According to r2SCAN+rVV10, the Na-Ca-Zn-Bi compound Na2CaZnBi2 [Pmc2_1] has a quadrupole coupling size (Zn) of 6.84 MHz and a highest NQR line (Zn) of 1.83 MHz. According to r2SCAN+U, Ba2MnTaO6 [I4/mmm] has a quadrupole coupling size (Mn) of 14.9 MHz, a highest NQR line (Mn) of 4.48 MHz, a field gradient Vzz (Ta) of -22.0 ×10²¹ V/m², a field gradient's asymmetry (Ta) of 0.00, a quadrupole coupling size (Ta) of 1685 MHz and a highest NQR line (Ta) of 361 MHz. At the r2SCAN meta-GGA level, MgZrIn2 [Cmmm] shows a quadrupole coupling size (Zr) of 28.9 MHz, a highest NQR line (Zr) of 8.60 MHz, a field gradient Vzz (In) of -15.6 ×10²¹ V/m², a field gradient's asymmetry (In) of 0.44, a quadrupole coupling size (In) of 290 MHz and a highest NQR line (In) of 47.6 MHz. According to r2SCAN+U, BaCoO2 (barium cobalt oxide) [P3_121] has a quadrupole coupling size (Co) of 44.9 MHz, a highest NQR line (Co) of 8.84 MHz, a field gradient Vzz (O) of 5.84 ×10²¹ V/m², a field gradient's asymmetry (O) of 0.29, a quadrupole coupling size (O) of 3.62 MHz and a highest NQR line (O) of 1.07 MHz. At the r2SCAN meta-GGA level, RbZn2AsH2 [Cmcm] shows a quadrupole coupling size (Zn) of 7.52 MHz, a highest NQR line (Zn) of 2.25 MHz, a field gradient Vzz (As) of 3.84 ×10²¹ V/m², a field gradient's asymmetry (As) of 0.04, a quadrupole coupling size (As) of 28.9 MHz and a highest NQR line (As) of 14.4 MHz. At the r2SCAN meta-GGA level, CaNi2P4 (calcium nickel phosphide) [Fddd] shows a quadrupole coupling size (Ni) of 7.55 MHz, a highest NQR line (Ni) of 3.94 MHz, a field gradient Vzz (P) of 6.83 ×10²¹ V/m² and a field gradient's asymmetry (P) of 0.81. At the r2SCAN+rVV10 level, ThOI [R-3m] shows a quadrupole coupling size (O) of 0.255 MHz, a highest NQR line (O) of 0.076 MHz, a field gradient Vzz (I) of 7.57 ×10²¹ V/m², a field gradient's asymmetry (I) of 0.00, a quadrupole coupling size (I) of 126 MHz and a highest NQR line (I) of 37.8 MHz. According to r2SCAN meta-GGA, Li8Sb2S [Immm] has a quadrupole coupling size (S) of 4.72 MHz and a highest NQR line (S) of 2.40 MHz. According to r2SCAN meta-GGA, NbCoAs2 (niobium cobalt arsenide) [Pnma] has a quadrupole coupling size (Co) of 12.3 MHz and a highest NQR line (Co) of 2.58 MHz. According to r2SCAN meta-GGA, CaNi4P2 (calcium nickel phosphide) [P4_2/mnm] has a quadrupole coupling size (Ni) of 7.00 MHz, a highest NQR line (Ni) of 3.77 MHz, a field gradient Vzz (P) of 1.86 ×10²¹ V/m² and a field gradient's asymmetry (P) of 0.31. At the r2SCAN+rVV10 level, La2Au2Bi [P4/mbm] shows a quadrupole coupling size (Bi) of 597 MHz and a highest NQR line (Bi) of 99.5 MHz. At the r2SCAN meta-GGA level, HfMn6Sn6 [P6/mmm] shows a quadrupole coupling size (Mn) of 29.7 MHz and a highest NQR line (Mn) of 8.69 MHz. At the r2SCAN meta-GGA level, the Mn-Pt-Cu compound Mn2Pt9Cu [P4/mmm] shows a quadrupole coupling size (Cu) of 2.20 MHz and a highest NQR line (Cu) of 1.10 MHz. At the r2SCAN meta-GGA level, MoNi2Si2 (molybdenum nickel silicide) [P4/mbm] shows a quadrupole coupling size (Ni) of 7.06 MHz, a highest NQR line (Ni) of 3.71 MHz, a field gradient Vzz (Si) of 2.38 ×10²¹ V/m² and a field gradient's asymmetry (Si) of 0.54. At the r2SCAN+U level, KMnF3 [Pnma] shows a quadrupole coupling size (Mn) of 1.09 MHz and a highest NQR line (Mn) of 0.294 MHz. According to r2SCAN meta-GGA, Sr2PdZn3Ge4 (strontium palladium zinc germanide) [P-4m2] has a quadrupole coupling size (Pd) of 6.62 MHz and a highest NQR line (Pd) of 1.99 MHz. According to r2SCAN+U, Ca2VO4 (calcium vanadium oxide) [I-42d] has a quadrupole coupling size (V) of 0.390 MHz, a highest NQR line (V) of 0.084 MHz, a field gradient Vzz (O) of -2.60 ×10²¹ V/m², a field gradient's asymmetry (O) of 0.83, a quadrupole coupling size (O) of 1.61 MHz and a highest NQR line (O) of 0.437 MHz. At the r2SCAN+rVV10 level, Mn(O2)F4 [P-1] shows a quadrupole coupling size (O) of 7.04 MHz and a highest NQR line (O) of 1.93 MHz. According to r2SCAN+rVV10, CsLiPbCl4 (cesium lithium lead chloride) [P2_1/m] has a quadrupole coupling size (Li) of 0.045 MHz, a highest NQR line (Li) of 0.023 MHz, a field gradient Vzz (Pb) of 12.9 ×10²¹ V/m² and a field gradient's asymmetry (Pb) of 0.92. At the r2SCAN meta-GGA level, MgPt(BO3)2 [R-3] shows a quadrupole coupling size (B) of 2.71 MHz, a highest NQR line (B) of 1.36 MHz, a field gradient Vzz (O) of 10.9 ×10²¹ V/m², a field gradient's asymmetry (O) of 0.93, a quadrupole coupling size (O) of 6.75 MHz and a highest NQR line (O) of 1.81 MHz. According to r2SCAN meta-GGA, the Sc-Hf-Rh compound ScHfRh2 [P4/mmm] has a quadrupole coupling size (Hf) of 42.9 MHz, a highest NQR line (Hf) of 9.20 MHz, a field gradient Vzz (Rh) of -1.23 ×10²¹ V/m² and a field gradient's asymmetry (Rh) of 0.27. At the r2SCAN meta-GGA level, CrMnP2 (chromium manganese phosphide) [Pmc2_1] shows a quadrupole coupling size (Mn) of 24.7 MHz and a highest NQR line (Mn) of 6.82 MHz. At the r2SCAN+U level, Ca2GdMoO6 [P21/c] shows a quadrupole coupling size (Gd) of 295 MHz, a highest NQR line (Gd) of 169 MHz, a field gradient Vzz (Mo) of 6.70 ×10²¹ V/m², a field gradient's asymmetry (Mo) of 0.34, a quadrupole coupling size (Mo) of 3.57 MHz and a highest NQR line (Mo) of 1.05 MHz. According to r2SCAN+rVV10, BaAgZnSb2 (barium silver zinc antimonide) [I-4m2] has a quadrupole coupling size (Sb) of 205 MHz and a highest NQR line (Sb) of 58.3 MHz.